Bi5Cu2O12 in C2/m
functional: r²SCAN+U
sizes of spin moments (with spin-orbit coupling, Cu): 0.97 μB
net spin moment (with spin-orbit coupling): 5.00 μB per formula unit

PuSbOS2 in P21/m
functional: r²SCAN+rVV10
sizes of spin moments (with spin-orbit coupling, Pu): 4.00 μB
net spin moment (with spin-orbit coupling): 4.62 μB per formula unit

TlBaUS4 in I4mm
functional: r²SCAN+rVV10
sizes of spin moments (with spin-orbit coupling, U): 1.05 μB

NpS3 in P21/m
functional: r²SCAN+rVV10
sizes of spin moments (with spin-orbit coupling, Np): 2.80 μB
net spin moment (with spin-orbit coupling): 2.87 μB per formula unit

CrNb2Te2Se4 in P1
functional: r²SCAN+rVV10
sizes of spin moments (with spin-orbit coupling, Cr): 2.83 μB

Ta2Fe3Co in R-3m
functional: r2SCAN
sizes of spin moments (with spin-orbit coupling, Fe): 2.30 μB
sizes of spin moments (with spin-orbit coupling, Co): 1.35 μB

BaCm2Si3O10 in P21/m
functional: r2SCAN
sizes of spin moments (with spin-orbit coupling, Cm): 6.16 μB

FeRhPt3 in Cmcm
functional: r2SCAN
sizes of spin moments (with spin-orbit coupling, Fe): 3.48 μB
sizes of spin moments (with spin-orbit coupling, Rh): 0.88 μB
sizes of spin moments (with spin-orbit coupling, Pt): 0.35 μB
net spin moment (with spin-orbit coupling): 5.24 μB per formula unit

Pt2FeGa in I4/mmm
functional: r2SCAN
sizes of spin moments (with spin-orbit coupling, Pt): 0.18 μB
sizes of spin moments (with spin-orbit coupling, Fe): 3.23 μB
net spin moment (with spin-orbit coupling): 3.48 μB per formula unit

HgMnTe2 in R3m
functional: r²SCAN+rVV10
sizes of spin moments (with spin-orbit coupling, Mn): 3.72 μB
sizes of spin moments (with spin-orbit coupling, Te): 0.17 μB
net spin moment (with spin-orbit coupling): 3.26 μB per formula unit

AgICl5 in P-1
functional: r²SCAN+rVV10
sizes of spin moments (with spin-orbit coupling, Ag): 0.21 μB

ZrNi4Sn in F-43m
functional: r2SCAN
sizes of spin moments (with spin-orbit coupling, Ni): 0.19 μB
net spin moment (with spin-orbit coupling): 0.58 μB per formula unit

CaEu2IrO6 in P21/c
functional: r2SCAN
sizes of spin moments (with spin-orbit coupling, Eu): 6.20 μB
sizes of spin moments (with spin-orbit coupling, Ir): 0.66 μB
sizes of spin moments (with spin-orbit coupling, O): 0.12 μB
net spin moment (with spin-orbit coupling): 11.17 μB per formula unit

HfCo12B6 in R-3m
functional: r2SCAN
sizes of spin moments (with spin-orbit coupling, Hf): 0.17 μB
net spin moment (with spin-orbit coupling): 9.33 μB per formula unit

K2WBr4Cl2 in C2/m
functional: r²SCAN+U+rVV10
sizes of spin moments (with spin-orbit coupling, W): 1.22 μB

SrIn2PaI8 in P2/m
functional: r²SCAN+rVV10
sizes of spin moments (with spin-orbit coupling, Pa): 0.96 μB

CmTe2 in P4/nmm
functional: r²SCAN+rVV10
sizes of spin moments (with spin-orbit coupling, Cm): 6.72 μB

Rb2Y2USe6 in C2/m
functional: r²SCAN+rVV10
sizes of spin moments (with spin-orbit coupling, U): 1.86 μB

Yb2V2O7 in Fd-3m
functional: r²SCAN+U
sizes of spin moments (with spin-orbit coupling, Yb): 0.74 μB
sizes of spin moments (with spin-orbit coupling, V): 0.77 μB
net spin moment (with spin-orbit coupling): 0.17 μB per formula unit

Fe2Pd8Bi in C2/m
functional: r2SCAN
sizes of spin moments (with spin-orbit coupling, Fe): 3.52 μB
net spin moment (with spin-orbit coupling): 8.41 μB per formula unit

LiPdIrF6 in P-31c
functional: r2SCAN
sizes of spin moments (with spin-orbit coupling, Pd): 1.34 μB

Rb3MnSc3Te8 in R-3m
functional: r²SCAN+rVV10
sizes of spin moments (with spin-orbit coupling, Mn): 3.99 μB
net spin moment (with spin-orbit coupling): 3.50 μB per formula unit

Cs2PuI4Cl2 in C2/m
functional: r²SCAN+rVV10
sizes of spin moments (with spin-orbit coupling, Pu): 3.80 μB

Fr3OsO4 in I4/mmm
functional: r2SCAN
sizes of spin moments (with spin-orbit coupling, Os): 0.33 μB
net spin moment (with spin-orbit coupling): 0.97 μB per formula unit